Calculated properties

Q: What does DFT (PBE) give for Ge2Si [I4/mmm]?
A: The unit cell volume (6 atoms) is 112.7 Å³.